First-principles data

In₂GeSiO₇ (Cm) was studied in AM05, where its unit-cell volume equals 276.0 Å³ and its number of formula units Z equals 2.
SnZnCa (P6₃/mmc) was studied in r2SCAN, where its unit cell volume (Z = 2) equals 150.5 Å³.
CuAgCo₅ (I4mm) was studied in EAM (force field), where its volume of the unit cell (14 atoms) equals 170.9 Å³.
In₂Rh₃Ti (P4/mmm) was studied in MACE-MPA-0 (machine-learned potential), where its conventional cell volume (6 atoms) equals 98.22 Å³.
Within rev-vdW-DF2, ilmenite-type MgGeO₃ is found to have a unit cell volume (hexagonal axes) of 296.7 Å³ and a number of formula units Z of 6.
MnBiO3 (Pm-3m) was studied in r2SCAN, where its unit-cell volume equals 58.06 Å³, its number of formula units Z equals 1 and its volume per atom equals 11.61 Å³.
CO₂ (R-3m) was studied in r2SCAN+rVV10, where its cell volume V (hexagonal axes) equals 122.0 Å³ and its number of atoms in the cell equals 9.
Within SevenNet-0 (machine-learned potential), RuIrSr (Imma) is found to have a unit cell volume of 234.2 Å³ and a number of formula units Z of 4.
Within PBEsol, L12 Co₃Ti is found to have a unit-cell volume of 44.95 Å³ and a number of atoms in the cell of 4.
Within r2SCAN, FeB-type ThSi is found to have a cell volume (8 atoms) of 195.1 Å³.
Within rev-vdW-DF2, MnN₂Se₂ (P-3m1) is found to have a conventional cell volume of 102.8 Å³, a number of formula units Z of 1 and a volume per atom of 20.55 Å³.
Within PBE+D3(BJ), PtHfS₂Se₂ (P3m1) is found to have a unit cell volume (Z = 2) of 260.1 Å³.